DFT results

Q: What does HSE06+SOC give for valence-band holes in hexagonal gallium(II) sulfide?
A: The maximum power factor divided by relaxation time at 300 K is 7.8 ×10¹⁰ W/(m K² s) and the maximum power factor divided by relaxation time at 600 K is 18 ×10¹⁰ W/(m K² s).